First-principles data

At the DFT (PBEsol) level, Cr<sub>2</sub>MoVN<sub>4</sub> (P-6m2) shows a unit cell volume (8 atoms) of 68.19 Å³.
At the DFT (r2SCAN) level, CoSn8 (P-62m) shows a unit cell volume (Z = 1) of 226.9 Å³.